Compound; Symmetry; System; Method; Result
monoclinic InGa₂AlS₆; C2/c; electron carriers; r²SCAN with spin–orbit coupling; "maximum S²σ/τ at 300 K 7.7 ×10¹⁰ W/(m K² s); maximum S²σ/τ at 600 K 24 ×10¹⁰ W/(m K² s); maximum S²σ/τ at 900 K 38 ×10¹⁰ W/(m K² s)"
monoclinic SrC₂; C2/m; -; DFT (r2SCAN); electron effective mass m* 0.54 mₑ